Calculated properties

MgTe (R-3m), temperature: 900, bands: hse06, carriers: electrons, doping: 19; perturbation theory (r2SCAN); ε<sub>∞</sub> used in AMSET 7.6
Ca<sub>5</sub>P<sub>8</sub> (C2/m), (010) surface; r2SCAN+rVV10; γ<sub>surf</sub> 0.85 J m-2
AgAl3As2Te2 (P-4m2); r2SCAN + spin-orbit coupling (remark: The undoped crystal's own electrons and holes change the coefficient by 10 μV/K or more up to 10¹⁸ per cm³ at 900 K, and the second set's often at heavier doping and lower temperature too. Those values hang on the gap, and on giving electrons and holes the same relaxation time. r2SCAN usually makes a gap too narrow. HSE06 gives these bands a gap of 1.46 eV); intrinsic Seebeck coefficient at 600 K -216 μV K⁻¹; intrinsic Seebeck coefficient at 900 K -152 μV K⁻¹
K3CmSi2O7 (P63/mmc); r²SCAN; calculated E<sub>gap</sub> 3.18 eV
Mg<sub>5</sub>In<sub>2</sub>Ga (I4/mmm); PET-OMAD-S (machine-learned potential) (remark: without LO-TO splitting); maximum zone-center phonon frequency (no LO-TO splitting) 248 cm⁻¹
FeV<sub>2</sub>O<sub>5</sub> (Cmcm); r2SCAN+U; magnetization M 0.00 μB per atom
YMn₂Se₄ (#63); r²SCAN; per-atom electron population of the occupied Y(4d) states 1.8; per-atom electron population of the occupied Mn(3d) states 5.3; occupied Mn 3d band center relative to the Fermi level -3.52 eV; per-atom electron population of the occupied Se(4p) states 4.8; occupied Se 4p band center relative to the Fermi level -3.02 eV
Sr4Ca11CrO16 (I4/mmm); r2SCAN0; calculated E<sub>gap</sub> 4.20 eV
SrPbGa<sub>4</sub>O<sub>8</sub> (Imm2); r²SCAN; average volume per atom 14.4 A^3/atom
Tl(HF)<sub>2</sub>(AsF<sub>6</sub>) (C2/m); r²SCAN; average volume per atom 14.6 A^3/atom
Sc<sub>3</sub>Pd<sub>4</sub>Ga<sub>2</sub> (C2/m); r²SCAN; L* value 71; CIELAB a* 9; yellowness (b*) 1; chroma C* 9
CsKGeBr4 (I4mm); r2SCAN+rVV10; per-atom electron population of the occupied Ge(4p) states 1.7; per-atom electron population of the occupied Br(4p) states 5.5; centroid of the occupied Br 4p PDOS (E<sub>VBM</sub> = 0) -2.85 eV
La-for-Co substitution at the CoSi<sub>2</sub>/Si interface, CoSi<sub>2</sub>(110) ∥ Si(110), 1.59·10¹⁴ at./cm²; r²SCAN (remark: another sort of site lies lower; a lone dopant may differ; an idealized interface; this method failed its lab check); n-type SBH 0.26 eV; p-type Schottky barrier height 0.52 eV
C<sub>12</sub>H<sub>16</sub>B<sub>2</sub>CaO<sub>6</sub> (P-1); r2SCAN+rVV10; average volume per atom 9.0 A^3/atom
rhombohedral perovskite LaNiO<sub>3</sub>; r²SCAN; μ_Ni 0.98 Bohr magnetons
GdYSc3GaO6(O2)3 (P1); r²SCAN; density ρ 5.24 g/cm^3; energy above the lowest-energy combination of other phases 149 meV atom⁻¹; cohesive energy 5.99 eV atom⁻¹
La2Ag2Ga3 (C2/m); r²SCAN; compression modulus 66 GPa
WAlO4 (C2/m); HISS; calculated largest energy gap near the Fermi level 2.913 eV; calculated electronic gap between occupied and empty levels 2.913 eV
Pd(111) contact to single-layer α-In<sub>2</sub>Se<sub>3</sub> (tetrahedral In down); r2SCAN+rVV10; ideal work of separation (unrelaxed) 1.139 J m-2; monolayer–substrate separation 2.274 Å; work function Φ of the contact 5.390 eV; E<sub>vac</sub>(with sheet) − E<sub>vac</sub>(without sheet) 0.572 eV
BaCa<sub>2</sub>Sb<sub>2</sub> (P-3m1), 600 K; r2SCAN+rVV10; upper cut-off frequency enclosing 50% of the integrated spectral thermal conductivity κ(ω) 45 cm⁻¹; upper cut-off frequency enclosing 90% of the integrated spectral thermal conductivity κ(ω) 73 cm⁻¹
WFe3Al2 (P4/mmm); r²SCAN; stiffness coefficient c<sub>11</sub> 222 GPa; stiffness coefficient c<sub>12</sub> 102 GPa; stiffness coefficient c<sub>13</sub> 119 GPa; stiffness coefficient c<sub>33</sub> 242 GPa; stiffness coefficient c<sub>44</sub> 131 GPa; stiffness coefficient c<sub>66</sub> 113 GPa
ZrNi<sub>5</sub>P (P4/mmm); r²SCAN; shear modulus of elasticity 62.8 GPa; E 170 GPa; Poisson's ratio σ 0.35; density ρ 7.96 g/cm^3; bulk modulus B 190 GPa; Ranganathan–Ostoja-Starzewski anisotropy index 0.21
BaMgAg, film, in (001) orientation,, film thickness ~9 Å, plane indexed on the ordered lattice, Ca replacing the outermost Ba atoms; HSE; WF 2.81 eV
CsK2TiBr6 (P1); r2SCAN+U+rVV10; Curie point temperature 0.28 K; T<sub>MF</sub> 0.41 K; Weiss temperature 0.41 K; energy width of the spin-wave spectrum 0.42 meV
CrSiF<sub>6</sub> (P-1), 300 K; r2SCAN+U; lattice heat conductivity 4.1 W/(m K); phonon thermal conductivity of the isotopically pure crystal 4.1 W/(m K); κ<sub>lat</sub> (grain size 100 nm) 3.4 W/(m K); lattice heat diffusivity 1.5 mm²/s; C<sub>V</sub> per unit volume 2.66 MJ/(m³ K); C<sub>v</sub>-weighted anharmonic phonon linewidth as % of frequency 2.7
Zr<sub>3</sub>Rh<sub>4</sub>Sn (Pm); r²SCAN; principal component of the electric field gradient at the tin site -2.37 ×10²¹ V/m²; (V<sub>xx</sub> − V<sub>yy</sub>)/V<sub>zz</sub> at the Sn site 0.44
Ag<sub>4</sub>CdGe<sub>2</sub>S<sub>7</sub> (Cc), p-type transport; HSE06 + spin-orbit coupling; S at carrier concentration 1e+18 cm⁻³ and T = 900 K 729 μV K⁻¹; S at carrier concentration 1e+19 cm⁻³ and T = 900 K 531 μV K⁻¹; S at carrier concentration 1e+20 cm⁻³ and T = 900 K 333 μV K⁻¹; S at carrier concentration 1e+21 cm⁻³ and T = 900 K 142 μV K⁻¹
FrBaSbS4 (P21/m); r2SCAN+rVV10; centroid of the occupied S 3p PDOS (E<sub>VBM</sub> = 0) -1.38 eV
Ca2AgScSe4 (P2/m); r²SCAN; Bader volume averaged over Ag sites 19.6 Å^3; Bader volume averaged over Ca sites 13.7 Å^3; Bader volume averaged over Sc sites 11.3 Å^3; Bader volume averaged over Se sites 33.2 Å^3
α-Zn<sub>2</sub>SiO<sub>4</sub>, (21-31) surface, terminated by Zn over Zn and 3 O; r²SCAN; surface relaxation Δz of the outer Zn atoms (relative to the slab center, outward positive) -0.81 Å
RaRe<sub>2</sub>O<sub>8</sub> (P-3m1); r2SCAN+rVV10; calculated min. direct gap (incl. SOC) 4.41 eV
Sr<sub>8</sub>CaP<sub>6</sub> (R-3); HSE06 + spin-orbit coupling; intrinsic Seebeck coefficient at 600 K -64 μV K⁻¹; intrinsic Seebeck coefficient at 900 K -85 μV K⁻¹